compound  symmetry  case  theory  remark  result
melt-quenched amorphous Ge0.1Si0.1Sb0.23Te0.57  -  -  r2SCAN+D3  a learned potential made the glass  energy of formation (E_form) 0.018 eV per atom
orthorhombic Pd3Au2Sn8  Cmmm, no. 65  -  r2SCAN meta-GGA  -  reflectance at 450 nm 57 %; reflectance at 550 nm 69 %; reflectance at 633 nm 75 %; reflectance at 650 nm 76 %
triclinic C20H15Br2NO  P-1, no. 2  -  r2SCAN+rVV10  -  mean Bader charge on carbon atoms 0.06 e; mean Bader charge on hydrogen atoms 0.10 e; mean Bader charge on oxygen atoms -1.22 e; mean Bader charge on nitrogen atoms -1.36 e; mean Bader charge on bromine atoms -0.05 e
trigonal RbAg3TeSe  P3m1, no. 156  -  DFT-LDA  -  formation energy -0.29 eV per atom
Zr2MnRh  P4/mmm  -  r2SCAN meta-GGA  -  slope of ln(magnetic moment) vs. ln(volume) 1.35; inverse volume compressibility 115 GPa
tetragonal LaAu5In  P4/nmm, no. 129  -  r2SCAN meta-GGA  -  reflectance at 450 nm 53 %; reflectance at 550 nm 60 %; reflectance at 633 nm 63 %; reflectance at 650 nm 62 %
CaCoNiGe2  I-4m2  -3% biaxial strain in the (001) plane, other dimensions held  PBEsol+DMFT  -  largest persistent d-electron local moment in the paramagnet 0.270 μ_B; largest instantaneous d-shell moment m_inst 1.397 μ_B; mass enhancement factor 1.344
tetragonal Sr2CuO2IBr  I4mm, no. 107  -  r2SCAN+rVV10  -  magnetic moment per atom 0.00 μ_B/atom
C15 LuFe2  Fd-3m  (110) surface, ending in half a plane of Fe over LuFe  r2SCAN meta-GGA  -  outward displacement of the outermost Fe atoms relative to the slab centre -0.21 Å
monoclinic Na2BiPuS4  P2/m, no. 10  -  r2SCAN meta-GGA  -  per-atom electron population of the occupied Bi(6s) states 2.0; barycentre of the filled part of the Bi 6s band referenced to the valence band edge E_v -10.36 eV; per-atom electron population of the occupied Bi(6p) states 2.1; per-atom electron population of the occupied Pu(6d) states 2.0; per-atom electron population of the occupied Pu(5f) states 5.3; barycentre of the filled part of the Pu 5f band referenced to the valence band edge E_v -0.51 eV
VNiPd  C2/m  -  r2SCAN meta-GGA  -  slope of ln(magnetic moment) vs. ln(volume) 7.19; inverse volume compressibility 192 GPa
monoclinic GaIrO4  P21/c, no. 14  -  r2SCAN meta-GGA  -  modulus of rigidity 109 GPa; Young's modulus 283 GPa; Poisson ratio (ν) 0.30; ρ 8.72 g/cm3; inverse volume compressibility 231 GPa; A^U 1.7
cubic Ca3Hg3Sb4  I-43d, no. 220  -  HSE06 hybrid DFT  -  computed energy gap 0.62 eV
rhombohedral SnNb2O4  R3m, no. 160  -  r2SCAN+rVV10  -  volume 14.8 Å³ per atom
monoclinic PdAg4Sn  C2/m, no. 12  -  AM05  -  formation energy -0.10 eV per atom
trigonal Rb2NaRhCl6  P-3m1, no. 164  300 K  r2SCAN+rVV10  -  lattice thermal conductivity (κ_l) along [100] 0.65 W m⁻¹ K⁻¹; κ_L along b 0.65 W m⁻¹ K⁻¹; lattice thermal conductivity κ_l in the c direction 1.1 W m⁻¹ K⁻¹
melt-quenched amorphous In0.2Ge0.14Se0.5S0.16  -  -  r2SCAN+rVV10  a learned potential made the glass; this method failed its lab check; its conductivities tend to be low  κ_AF at 100 K 0.149 W m⁻¹ K⁻¹; κ_AF at 150 K 0.160 W m⁻¹ K⁻¹; κ_AF at 200 K 0.164 W m⁻¹ K⁻¹; κ_AF at 250 K 0.167 W m⁻¹ K⁻¹; κ_AF at 400 K 0.170 W m⁻¹ K⁻¹; κ_AF at 500 K 0.170 W m⁻¹ K⁻¹
rhombohedral Sr2Ni2Zn  R-3m, no. 166  -  r2SCAN+rVV10  elastically unstable  ρ 4.45 g/cm3
tetragonal SrSnC  P4/nmm, no. 129  constrained to the SrSnN lattice  HSE12s  -  computed energy gap 0.00 eV
Rb4AgAu3  Im-3m  -  r2SCAN meta-GGA  -  formation energy -0.19 eV per atom
rhombohedral CaMg2Cu2Ge2  R-3m, no. 166  -  r2SCAN meta-GGA  -  reflectance at 450 nm 53 %; reflectance at 550 nm 45 %; reflectance at 633 nm 44 %; reflectance at 650 nm 44 %
tetragonal Sc5SiTe4  I4/m, no. 87  -  r2SCAN meta-GGA  -  elastic stiffness C11 119 GPa; elastic stiffness C12 34.7 GPa; elastic stiffness C13 27.0 GPa; elastic stiffness C33 164 GPa; elastic stiffness C44 30.6 GPa; elastic stiffness C66 33.6 GPa
cubic LiTiRhGe  F-43m, no. 216  -  DFT (PBEsol)  -  formation energy -0.76 eV per atom
orthorhombic YAgSn3  Pbcm, no. 57  -  r2SCAN meta-GGA  -  electric field gradient V_zz at Y -0.76 ×10²¹ V/m²; EFG asymmetry parameter η at the Y site 0.49; electric field gradient V_zz at Ag -2.57 ×10²¹ V/m²; EFG asymmetry parameter η at the Ag site 0.52
orthorhombic SrGaAs  Pnma, no. 62  electrons  r2SCAN+SOC  The undoped crystal's own electrons and holes change the coefficient by 10 μV/K or more up to 10²⁰ per cm³ at 300 K, up to 10²⁰ at 600 K and up to 10²⁰ at 900 K, and the second set's often at heavier doping and lower temperature too. Those values, of which some even have their sign reversed, hang on the overlap, and on giving electrons and holes the same relaxation time. r2SCAN can close a real gap. HSE06 gives these bands no gap  highest power factor normalised by the relaxation time at 300 K 11 ×10¹⁰ W/(m K² s); highest power factor normalised by the relaxation time at 600 K 32 ×10¹⁰ W/(m K² s); highest power factor normalised by the relaxation time at 900 K 52 ×10¹⁰ W/(m K² s)
HfCo4Cu  F-43m  -  r2SCAN meta-GGA  -  electronic density of states at the Fermi level N(E_F) 1.02 per eV per atom
tetragonal CeBi2Cu2O4S2  I4/mmm, no. 139  -  r2SCAN meta-GGA  -  electronic density of states at the Fermi level N(E_F) 0.46 per eV per atom
trigonal MnSeF  P3m1, no. 156  sheet, 3-layer stack  rVV10  -  magnetic moment per atom 1.33 μ_B/atom
Rb3SmP2S8  P21  -  r2SCAN+rVV10  -  modulus of rigidity 10.4 GPa; Young's modulus 27.0 GPa; Poisson ratio (ν) 0.29; ρ 3.26 g/cm3; inverse volume compressibility 21.7 GPa; A^U 1.7
SrZn2N2  P-3m1  -  HSE06+SOC  -  intrinsic electrical conductivity in the a direction divided by the relaxation time at 900 K 0.00022 ×10¹⁸ per Ω m s; undoped conductivity σ along lattice vector c divided by scattering time τ at 900 K 0.00020 ×10¹⁸ per Ω m s
monoclinic Mg2Ag2In  C2/c, no. 15  -  r2SCAN meta-GGA  -  electric field gradient V_zz at Mg -0.13 ×10²¹ V/m²; EFG asymmetry parameter η at the Mg site 0.40; Mg quadrupolar coupling constant C_Q (absolute value) 0.622 MHz; highest-frequency Mg NQR line 0.181 MHz; electric field gradient V_zz at Ag 3.40 ×10²¹ V/m²; EFG asymmetry parameter η at the Ag site 0.89
AlTe  P63/mmc  holes  r2SCAN+SOC  The undoped crystal's own electrons and holes change the coefficient by 10 μV/K or more up to 10¹⁸ per cm³ at 900 K, and the second set's often at heavier doping and lower temperature too. Those values hang on the gap, and on giving electrons and holes the same relaxation time. r2SCAN usually makes a gap too narrow. HSE06 gives these bands a gap of 1.38 eV  absolute Seebeck coefficient S(T = 900 K) at doping level N = 1e+18 cm⁻³ 531 μV K⁻¹; absolute Seebeck coefficient S(T = 900 K) at doping level N = 1e+19 cm⁻³ 361 μV K⁻¹; absolute Seebeck coefficient S(T = 900 K) at doping level N = 1e+20 cm⁻³ 171 μV K⁻¹